Computed values

formula & method & remark & result \\
\hline
indium phosphide/In$_{x}$Al$_{1-x}$As (x = 0.625) heterojunction, (001) orientation, at the in-plane lattice constant of In$_{0.625}$Al$_{0.375}$As & HSE06+SOC & - & ΔE$_{c}$ (second layer relative to the first layer) 0.042 eV; ΔE$_{v}$ (first layer relative to the second layer) -0.217 eV; theoretical band gap E$_{g}$ of the first layer 1.308 eV; theoretical band gap E$_{g}$ of the second layer 1.133 eV \\
Si$_{1-x}$Ge$_{x}$ (x = 0.8125)/germanium heterojunction, (110) orientation, at the in-plane lattice constant of Si$_{0.5}$Ge$_{0.5}$ & HSE06+SOC & - & ΔE$_{c}$ (second layer relative to the first layer) -0.0287 eV; ΔE$_{v}$ (first layer relative to the second layer) -0.199 eV; theoretical band gap E$_{g}$ of the first layer 0.776 eV; theoretical band gap E$_{g}$ of the second layer 0.548 eV \\
InAs0.8125Sb0.1875/InAs on GaSb(001) & HSE06+SOC & - & ΔE$_{c}$ (second layer relative to the first layer) -0.059 eV; ΔE$_{v}$ (first layer relative to the second layer) 0.211 eV; theoretical band gap E$_{g}$ of the first layer 0.111 eV; theoretical band gap E$_{g}$ of the second layer 0.263 eV \\
germanium/Si$_{1-x}$Ge$_{x}$ (x = 0.40625) heterojunction, (001) orientation, at the in-plane lattice constant of Si & HSE06+SOC & - & ΔE$_{c}$ (second layer relative to the first layer) -0.257 eV; ΔE$_{v}$ (first layer relative to the second layer) 0.633 eV; theoretical band gap E$_{g}$ of the first layer 0.455 eV; theoretical band gap E$_{g}$ of the second layer 0.831 eV \\
PbHf$_{x}$Sn$_{1-x}$O$_{3}$ (x = 0.5)/Ba$_{x}$Pb$_{1-x}$SnO$_{3}$ (x = 0.5) heterojunction, (001) orientation, at the in-plane lattice constant of NdScO$_{3}$ & a dielectric-dependent hybrid+SOC & this method failed a lab check: barrier for electrons & ΔE$_{c}$ (second layer relative to the first layer) -0.601 eV \\
germanium/Hg$_{0.25}$Zn$_{0.5}$Cd$_{0.25}$S heterojunction, (110) orientation, at the in-plane lattice constant of Ge & HSE06+SOC & this method failed a lab check: barrier for electrons & ΔE$_{c}$ (second layer relative to the first layer) -0.488 eV \\
Al$_{0.625}$Ga$_{0.375}$P$_{0.0625}$Sb$_{0.9375}$/InP$_{1-x}$Sb$_{x}$ (x = 0.25) heterojunction, (001) orientation, at the in-plane lattice constant of GaSb & HSE06+SOC & - & ΔE$_{c}$ (second layer relative to the first layer) -0.968 eV; ΔE$_{v}$ (first layer relative to the second layer) 0.254 eV; theoretical band gap E$_{g}$ of the first layer 1.336 eV; theoretical band gap E$_{g}$ of the second layer 0.622 eV \\
InAs/Al0.25Ga0.75Sb on GaSb(110) & HSE06+SOC & - & ΔE$_{c}$ (second layer relative to the first layer) 1.13 eV; ΔE$_{v}$ (first layer relative to the second layer) -0.497 eV; theoretical band gap E$_{g}$ of the first layer 0.253 eV; theoretical band gap E$_{g}$ of the second layer 0.886 eV \\